Simulation summary

Crystal  Symmetry  System  Method  DFT-PBE atomic volume [A^3/atom]  GGA-PBE formation energy E_form [eV per atom]
Li6Ba2Au  P4mm  compare: mixture  DFT (PBE)  29.10  -0.150
Sc3CNF2  P2_1/m  compare: mixture  DFT (PBE)  13.28  -2.278
TlLu(PO4)2  C2/m  compare: mixture  DFT (PBE)  13.83  -2.236